DFT results

| Crystal | Space group | System | Functional | Remark | Result | experiment |
|---|---|---|---|---|---|---|
| P4mm BaTiO$_{3}$(100) on top of Fm$\bar{3}$m Rb$_{2}$O(111) | - | - | r2SCAN+rVV10 | - | work of separation W$_{sep}$ 1.12 J/m2; shortest distance across the interface 1.72 Å; interface dipole 2.46 eV | - |
| Cd(OH)Cl | #186 | - | r2SCAN+rVV10 | - | in-plane (ab) electron effective mass 0.33 mₑ; electron effective mass along [001] 0.32 mₑ | - |
| TiV3 | Cmcm | (001) surface, 4.2 Å film | HSE06 | doubtful: it includes the strain energy of another functional's geometry | surface energy σ 2.11 J/m2 | - |
| Ca3ScAlSb4 | C2/m | - | r2SCAN | - | crystallographic density D$_{x}$ 4.32 g/cm^3; formation energy ΔE$_{cp}$ relative to the most competing phases 56 meV per atom; E$_{coh}$ 3.66 eV/atom | - |
| C$_{8}$H$_{16}$Ag$_{2}$N$_{8}$Pt | #2 | - | r2SCAN+rVV10 | - | N–H nearest-neighbor distance 1.02 Å; C–H nearest-neighbor distance 1.09 Å; C–N nearest-neighbor distance 1.16 Å; Ag–C nearest-neighbor distance 2.04 Å; Pt–N nearest-neighbor distance 2.05 Å | - |
| Rh$_{2}$CoGa | #123 | - | r2SCAN | - | ε″ (interband, 0.5 eV) 54; ε″ (interband, 0.75 eV) 34; ε″ (interband, 1 eV) 28; ε″ (interband, 1.25 eV) 26; ε″ (interband, 1.5 eV) 26; ε″ (interband, 2 eV) 22 | - |
| BaTeF$_{6}$ | #43 | - | HSE06 | - | calculated band-gap energy 7.11 eV | - |
| TiNbSi$_{4}$(110) | #22 | slab thickness = 4.1 Å | r2SCAN | - | E$_{vac}$ − E$_{F}$ 4.10 eV | - |
| Pnma TlF$_{3}$(010) on top of P6$_{3}$/mmc BaAgP(10$\bar{1}$2) | - | - | r2SCAN+rVV10 | - | work of separation W$_{sep}$ 2.26 J/m2; shortest distance across the interface 2.35 Å | - |
| Ba$_{2}$CuPtO$_{6}$ | #164 | - | r2SCAN+U | - | cell volume per atom 14.4 Å^3/atom | - |
| Mg$_{4}$HgSeTe$_{4}$ | #44 | - | PBEsol | - | Hill shear modulus 12.26 GPa; E$_{VRH}$ 33.25 GPa; frequency of the highest optical mode at Γ in the computed cell 281.2 1/cm; ν$_{H}$ 0.356; polycrystalline longitudinal sound velocity 3.463 km/s; speed of sound (shear waves, polycrystal) 1.636 km/s | - |
| Pt$_{3}$S$_{2}$ | #166 | - | vdW-DF-cx | - | formation energy 0.21 eV/atom | - |
| R$\bar{3}$m MoB$_{2}$(10$\bar{1}$4) on top of R$\bar{3}$m TlBiTe$_{2}$(0001) | - | - | r2SCAN+rVV10 | this method failed a lab check: work of separation | work of separation W$_{sep}$ 0.850 J/m2 | - |
| ZrO2 | Pca21 | interstitial Ti, in the growth that favours it most | r2SCAN with HSE06 band edges | further charges may be stable | defect formation energy ΔH$_{D}$,q (q = +4, E$_{F}$ = E$_{V}$) -10.39 eV; defect formation energy ΔH$_{D}$,q (q = +3, E$_{F}$ = E$_{V}$) -7.60 eV; defect formation energy ΔH$_{D}$,q (q = +2, E$_{F}$ = E$_{V}$) -4.34 eV; defect formation energy ΔH$_{D}$,q (q = 0, E$_{F}$ = E$_{V}$) 3.74 eV | - |
| CdSiSb$_{2}$ | #122 | point defect Sb$_{Si}$, in the growth limit that most favours this defect | r2SCAN+rVV10 with HSE06 band edges | further charges may be stable | defect formation energy ΔH$_{D}$,q (q = +1, E$_{F}$ = E$_{V}$) 0.14 eV; defect formation energy ΔH$_{D}$,q (q = 0, E$_{F}$ = E$_{V}$) 0.92 eV; defect formation energy ΔH$_{D}$,q (q = -1, E$_{F}$ = E$_{V}$) 1.64 eV; defect formation energy ΔH$_{D}$,q (q = -2, E$_{F}$ = E$_{V}$) 2.92 eV; defect formation energy ΔH$_{D}$,q (q = -3, E$_{F}$ = E$_{V}$) 4.20 eV | - |
| Li$_{2}$NpO$_{4}$ | #74 | - | r2SCAN | - | magnetic moment 0.00 μB per atom | - |
| RhPTe | Pbca | temperature: 600, bands: hse06, doping: 21 | Boltzmann transport at a constant relaxation time (r2SCAN's bands fitted to HSE06's, with spin-orbit coupling) | - | S (n-type, 10²¹ cm⁻³, 600 K, constant τ) -110 μV/K; conductivity mass for n-type doping of 10²¹ cm⁻³ at 600 K 0.99 mₑ; Fermi surface complexity factor at an electron concentration of 10²¹ cm⁻³ and 600 K 2.9; n-type PF_max (600 K, τ = 10 fs) 34.8 μW/(cm K²); (S²σ)_max for electron doping along the highest-PF axis (CRTA, τ = 10 fs, T = 600 K) 44.7 μW/(cm K²); best-to-worst-axis S²σ ratio at 600 K, at the electron concentration that maximises the best-axis S²σ 1.7 | - |
| β-GaS | P63/mmc | - | RPBE | it relaxed far from the starting structure | lattice parameter a 3.676 Å; cell length c 19.245 Å | a = 3.585 Å (GaS type) |
| HfZr$_{2}$O | #65 | - | r2SCAN | - | formation energy -1.49 eV/atom | - |
| Bi4Si3O12 | I-43d | - | r2SCAN+rVV10 | - | magnetic moment 0.00 μB per atom | - |
| Sn$_{3}$S$_{2}$Br$_{2}$ | #12 | - | r2SCAN+rVV10 | - | calculated lowest direct bandgap including spin-orbit interaction 1.34 eV | - |
| Y$_{6}$NiTe$_{2}$ | #189 | - | r2SCAN+rVV10 | - | shear modulus μ 37.8 GPa; modulus of elasticity 94.7 GPa; Poisson ratio (ν) 0.25; crystallographic density D$_{x}$ 5.91 g/cm^3; bulk modulus 63.5 GPa; universal anisotropy index (5G_V/G$_{R}$ + K$_{V}$/K$_{R}$ − 6) 0.27 | - |
| BaTiNb$_{2}$O$_{8}$ | #164 | +3% strain along the [11$\bar{2}$0] axis, no transverse cell relaxation | HSE06 | - | calculated minimum direct energy gap 4.470 eV | - |
| ZnAl2S4 | I-42m | - | r2SCAN | - | average Bader volume of Zn 13.0 Å3; average Bader volume of Al 5.3 Å3; average Bader volume of S 30.3 Å3 | - |
| Rb$_{2}$AgInBr$_{6}$ | #14 | - | r2SCAN+rVV10 | - | In-site V$_{zz}$ 1.05 ×10²¹ V/m²; electric field gradient asymmetry η at the indium nucleus 0.47; unsigned quadrupole coupling constant (QCC) of In 19.6 MHz; highest nuclear quadrupole resonance frequency of indium 3.21 MHz | - |
| BaCa$_{3}$Zn$_{4}$Ge$_{4}$ | #12 | -2.4% [001] uniaxial strain | PET-OMAD-S (machine-learned potential) | - | wavenumber of the lowest-lying optical phonon at the Brillouin zone centre (negative if imaginary) 55.58 1/cm | - |
| Ti$_{2}$Ru$_{3}$Ga | #164 | point defect V$_{Ru}$ (q = 0) (next to 3 Ga and 5 Ti), 36-atom supercell | PBEsol | - | electronic DOS in a window of about ±0.4 eV centered on the Fermi energy 0.598 states/eV per atom | - |
| Hf$_{3}$Mn$_{8}$Al | #8 | - | r2SCAN | - | d$_{NN}$(Mn–Mn) 2.43 Å; Mn–Al nearest-neighbor distance 2.83 Å; Hf–Mn nearest-neighbor distance 2.86 Å | - |
| ScZr$_{5}$ | #65 | - | r2SCAN | - | spectral extent of optical hyperbolicity 0.00 eV; ⟨ε$_{2}$^inter⟩ (800–2500 nm) 39 | - |
| Ge$_{2}$NiCl$_{6}$ | #147 | - | rVV10 | - | c$_{33}$ 19.58 GPa; c$_{44}$ 4.48 GPa; largest single-site spin moment (m$_{max}$) 1.499 μB; ν$_{H}$ 0.299 | - |
| Sr$_{2}$ScAlTe$_{5}$ | #36 | - | r2SCAN+rVV10 | - | hole effective mass along the b axis 0.83 mₑ; m$_{h}$* (∥ a) 0.91 mₑ; hole effective mass along the c axis 1.0 mₑ | - |
| Pb$_{2}$CdSe$_{2}$Te | #156 | - | r2SCAN | - | wavenumber of the lowest-lying optical phonon at the Brillouin zone centre (negative if imaginary) 40.99 1/cm | - |